* MoPt2Ni2 in C2/m: r²SCAN mean distance from the Mo site to its 12 nearest neighbours 2.655 Å